Simulation summary

r²SCAN+rVV10 with HSE06 band edges run on hexagonal ZnO (10-10)/orthorhombic GdScO3 (110) stack (remark: 4f levels left out) finished: ΔEv (ZnO relative to GdScO3) = 1.08 eV, ΔEc (ZnO relative to GdScO3) = -2.68 eV
r²SCAN+rVV10 with HSE06 band edges run on tetragonal InGaAs2 (001) [zincblende (100)]/tetragonal BaMoO4 (001) stack finished: ΔEv (InGaAs2 relative to BaMoO4) = 4.59 eV, ΔEc (InGaAs2 relative to BaMoO4) = -0.380 eV
r²SCAN+rVV10 with HSE06 band edges run on R3m BaTiO3(11-20) on Pca21 HfO2(110) finished: ΔEv (BaTiO3 relative to HfO2) = 0.58 eV, ΔEc (BaTiO3 relative to HfO2) = -1.80 eV
r²SCAN+rVV10 with HSE06 band edges run on cubic SrCl2 (110)/rhombohedral BaSiF6 (10-10) stack finished: ΔEv (SrCl2 relative to BaSiF6) = 3.97 eV, ΔEc (SrCl2 relative to BaSiF6) = 0.30 eV